DFT results

Task: estimate the r2SCAN result for double perovskite MoZnBa₂O₆.
Answer: shear modulus G 64 GPa and modulus of elasticity in tension 166 GPa

Task: estimate the r2SCAN result for monoclinic Au₄MnHf (space group C2/m).
Answer: shear modulus G 45.9 GPa, modulus of elasticity in tension 125 GPa, negative ratio of transverse to axial strain 0.36, theoretical density 16 g/cm3, bulk modulus of elasticity 144 GPa and universal anisotropic index 2.7

Task: estimate the r2SCAN result for ZrAgB (space group Cmcm).
Answer: shear modulus G 96.2 GPa, modulus of elasticity in tension 240 GPa, negative ratio of transverse to axial strain 0.25, theoretical density 8.04 g/cm3, bulk modulus of elasticity 154 GPa and universal anisotropic index 0.71

Q: What does r2SCAN give for monoclinic RuNiMo (space group P2₁/m)?
A: The shear modulus G is 109 GPa, the modulus of elasticity in tension is 289 GPa, the negative ratio of transverse to axial strain is 0.33, the theoretical density is 10.7 g/cm3, the bulk modulus of elasticity is 279 GPa and the universal anisotropic index is 0.18.

Task: estimate the r2SCAN result for tetragonal Sr₃BN₃ (space group P4/mmm).
Answer: shear modulus G 21.0 GPa, modulus of elasticity in tension 57.5 GPa, negative ratio of transverse to axial strain 0.37, theoretical density 4.27 g/cm3, bulk modulus of elasticity 72.3 GPa and universal anisotropic index 10

Q: What does r2SCAN give for Ca6CuAg5 (space group Cmmm)?
A: The shear modulus G is 16.1 GPa, the modulus of elasticity in tension is 42.6 GPa, the negative ratio of transverse to axial strain is 0.32, the theoretical density is 4.75 g/cm3, the bulk modulus of elasticity is 40.3 GPa and the universal anisotropic index is 0.17.

Q: What does r2SCAN give for Ba2SmSbO6 (space group Fm-3m)?
A: The shear modulus G is 77.3 GPa, the modulus of elasticity in tension is 196 GPa, the negative ratio of transverse to axial strain is 0.27, the theoretical density is 6.86 g/cm3, the bulk modulus of elasticity is 141 GPa and the universal anisotropic index is 0.36.
In experiments on Ba2SmSbO6 (Fm-3m), the density is 6.901 g/cm³.

Task: estimate the r2SCAN result for A15 SnTa₃.
Answer: shear modulus G 37.6 GPa, modulus of elasticity in tension 106 GPa, negative ratio of transverse to axial strain 0.41, theoretical density 14.8 g/cm3, bulk modulus of elasticity 191 GPa and universal anisotropic index 2.7